DFT results

Within r2SCAN, Ca2Co2SiC [Immm] is found to have a mean Bader basin volume V_Bader of Ca of 13.9 Å³, a mean Bader basin volume V_Bader of Co of 18.2 Å³, a mean Bader basin volume V_Bader of Si of 22.4 Å³ and a mean Bader basin volume V_Bader of C of 14.7 Å³.